Simulation summary

1. In4Ga3AlP8 (space group P-4m2, No. 115): r²SCAN density ρ 4.279 g/cm3, ⟨dNN⟩ 2.425 Å, a 4.006 Å, c-axis length 22.81 Å, average distance from the P site to its 4 nearest neighbors 2.460 Å
2. AgAsS (space group Pnma, No. 62): r2SCAN + spin-orbit coupling (remark: The undoped crystal's own electrons and holes change the coefficient by 10 μV/K or more up to 10¹⁸ per cm³ at 300 K, up to 10¹⁹ at 600 K and up to 10²⁰ at 900 K, and the second set's often at heavier doping and lower temperature too. Those values, of which some even have their sign reversed, hang on the gap, and on giving electrons and holes the same relaxation time. r2SCAN usually makes a gap too narrow. HSE06 gives these bands a gap of 0.60 eV) undoped electrical conductivity over relaxation time along the c axis at 300 K 0.083 ×10¹⁸ per Ω m s, undoped electrical conductivity over relaxation time along the c axis at 600 K 0.57 ×10¹⁸ per Ω m s, undoped electrical conductivity over relaxation time along the c axis at 900 K 1.4 ×10¹⁸ per Ω m s
3. NiMn3O8 (space group R-3m, No. 166): r2SCAN+U+rVV10 effective DOS Nv (T = 300 K) 1.4e+21 cm^-3, spacing between the uppermost valence band and the next one of like spin 0.15 eV, energy offset to the valence-band maximum of the other spin channel 0.16 eV
4. Mg6Se5S (space group C2/m, No. 12): r²SCAN phonon cut-off frequency ν_max 341 1/cm, arithmetic mean of the phonon frequencies 176 1/cm, Debye temperature from the mean lattice vibrational frequency 337 K, width of the largest phonon bandgap 0 1/cm, zero-point energy (ZPE) 32.7 meV per atom, specific heat capacity at constant volume cV (T = 298 K) 0.489 J/g·K